Computed values

crystal & space group & system & theory & remark & result \\
\hline
Ru3Al2Si3 & P-1 & holes & r2SCAN + SOC & The undoped crystal's own electrons and holes change the coefficient by 10 μV/K or more up to 10¹⁸ per cm³ at 300 K, up to 10¹⁹ at 600 K and up to 10²⁰ at 900 K, and the second set's often at heavier doping and lower temperature too. Those values hang on the gap, and on giving electrons and holes the same relaxation time. HSE06 gives these bands a gap of 0.60 eV & highest power factor over relaxation time (with a coefficient of at least 100 microvolt per K, 300 K) 2.9 ×10¹⁰ W/(m K² s) \\
Na4La3NpTe8 & R-3m & - & r2SCAN+rVV10 & - & other spins edge below the valence band top 0.62 eV; other spins edge above the conduction band bottom 0.14 eV \\
yttrium hexaboride (110) [Pm-3m] on a dysprosium oxytelluride (103) [I4/mmm] substrate & - & - & r2SCAN+rVV10 & - & shortest distance across 1.47 Å; interface dipole 2.31 eV \\
Fe6GaGe & P4/mmm & - & r2SCAN & - & plasma frequency 4.25 eV; rms Fermi velocity 4.27 ×10⁵ m/s; resistivity times mean free path 12.8 ×10⁻¹⁶ Ω m²; lowest plasma frequency 4.17 eV; highest plasma frequency 4.29 eV; resistivity times mean free path along best axis 12.4 ×10⁻¹⁶ Ω m² \\
amorphous zirconia–crystalline OsW interface, with 4.5 interfacial O atoms per nm² & - & - & r2SCAN & a learned potential made the glass & work function of the parted electrode 5.501 eV; unrelaxed work of separation 2.865 J/m² \\
Se61Te28As11 glass & - & - & r2SCAN+rVV10 & a learned potential made the glass; this method failed its lab check; its conductivities tend to be low & Allen-Feldman thermal conductivity (100 K) 0.129 W/(m K); Allen-Feldman thermal conductivity (150 K) 0.135 W/(m K); Allen-Feldman thermal conductivity (200 K) 0.137 W/(m K); Allen-Feldman thermal conductivity (250 K) 0.138 W/(m K); Allen-Feldman thermal conductivity (400 K) 0.139 W/(m K); Allen-Feldman thermal conductivity (500 K) 0.139 W/(m K) \\
wurtzite MgTe & - & under 4 GPa pressure & PBEsol & without LO-TO splitting & highest zone-center phonon frequency 292 cm-1 \\
InAsO4 & I41/a & - & LDA & - & mean electron effective mass 0.21 m_e \\
AuZn5 & P-62m & - & r2SCAN & - & lowest optical phonon at the zone centre (negative if imaginary) 86.06 cm⁻¹ \\
ScTiOsO6 & P42nm & - & r2SCAN+U & - & net magnetic moment 0.0 μB/atom \\
Ga2BiP & I-42d & - & an optimally tuned hybrid (PBE-based) & - & spread of the Wannier function that it's tuned on 5.27 Å² \\
Ti4N & Pm-3m & - & r2SCAN & - & shear modulus 88.8 GPa; Young's modulus 226 GPa; Poisson ratio 0.27; density 4.75 g/cm³; hydrostatic bulk modulus 164 GPa; universal anisotropy index 0.11 \\
RuAuF6 & R-3 & - & LDA & - & volume 12 Å³/atom \\
ordered CuInSe0.5S0.5Te & C2 & - & r2SCAN & doubtful: the gap is so narrow that the bands may be inverted & hole mass (harmonic mean over directions) 0.350 m_e \\
Cu2SeS3 & P21 & - & r2SCAN+rVV10, from the optical spectrum & - & plasma energy of the free electrons 4.12 eV \\
Zr3RhGa3Ge2 & P-62m & - & r2SCAN & - & plasma frequency 2.84 eV; rms Fermi velocity 3.10 ×10⁵ m/s; resistivity times mean free path 22.9 ×10⁻¹⁶ Ω m²; lowest plasma frequency 2.20 eV; highest plasma frequency 3.11 eV; resistivity times mean free path along best axis 20.7 ×10⁻¹⁶ Ω m² \\
KAlTe2 & I4/mcm & - & PBEsol+D3 & doubtful: it includes the strain energy of another functional's geometry & energy relative to the C2/c structure -48.16 meV/atom \\
LaRh2Al9 & P6/mmm & - & r2SCAN & - & states at the Fermi level per eV per atom of its element (La 5d) 0.83; states at the Fermi level per eV per atom of its element (La 4f) 0.15; states at the Fermi level per eV per atom of its element (Rh 4d) 0.25; states at the Fermi level per eV per atom of its element (Al 3p) 0.10 \\
Fe2Pt & I4/mmm & double counting: fixed, kelvin: 600 & r2SCAN+DMFT at 600 K with a fixed double counting & - & magnetic ions' share of the states at the poorer edge of the gap by DMFT, taken as 0 if there is no gap or a wide band sets it 0.00 % \\
Co2NiAg & I4/mmm & Ir_Co center, 1/18 substitution & PBEsol & - & lattice constant a 3.584 Å; lattice constant c 7.548 Å; mean distance from the doped site to its 12 nearest neighbours 2.609 Å; change in volume per atom 1.022 % \\
Sr2PtO4 & Cmmm & - & LDA & doubtful: it includes the strain energy of another functional's geometry & formation energy -2.2 eV/atom \\
Ti5ZnIn2 & I4/mmm & - & r2SCAN & metallic, and in good metals electrons carry most of the heat & bulk over shear modulus 1.84; longitudinal sound speed 5.28 km/s; transverse sound speed 2.97 km/s; mean sound speed 3.30 km/s; Debye temperature 376 K; minimum lattice thermal conductivity 0.91 W/(m K) \\
zircon-type CeSiO4 & - & Al_Si center & r2SCAN with HSE06 band edges & - & zero phonon line (electron capture at charge 0) 2.74 eV; relaxation energy (electron capture at charge 0) 0.78 eV; mean phonon energy (electron capture at charge 0) 50 meV; lower bound on the Huang Rhys factor (electron capture at charge 0) 15.5; classical barrier to nonradiative capture (electron capture at charge 0) 1.23 eV; emission peak if radiative (electron capture at charge 0) 1.96 eV \\
CoPt3 & C2/m & (001) biaxial strain, ε = +3.6% & PET-OMat-S (machine-learned potential) & - & lowest optical phonon at the zone centre (negative if imaginary) 70.30 cm⁻¹ \\